DFT results

Formula & Space group & Theory & Largest magnitude of the magnetisation integrated over one Ni-centred atomic sphere [μB] \\
\hline
Li2HgNiF6 & P21/c & HSE & 1.75 \\